DFT results

## ScIrCl6 (C2)
r²SCAN+rVV10 results
conduction-band effective mass along the [101] axis: 2.2 mₑ
electron effective mass along the b axis: 5.7 mₑ
effective electron mass at 2° to the [10−1] direction: 15 mₑ